{"formula": "GeTe2", "sg": "Fdd2", "xc": "r²SCAN+rVV10 shifted to the HSE06 gap", "refractive index at long wavelengths": 3.10, "electronic permittivity": 9.60, "refractive index at 589 nm": 3.84, "birefringence at long wavelengths": 0.130, "birefringence at 589 nm": 0.307, "onset of direct absorption at 1 per μm [eV]": 1.36}
{"formula": "CsPd2S3", "sg": "R-3m", "xc": "r²SCAN+rVV10 shifted to the HSE06 gap", "refractive index at long wavelengths": 2.87, "electronic permittivity": 8.21, "refractive index at 589 nm": 4.04, "birefringence at long wavelengths": 0.597, "birefringence at 589 nm": 1.704, "onset of direct absorption at 1 per μm [eV]": 1.84}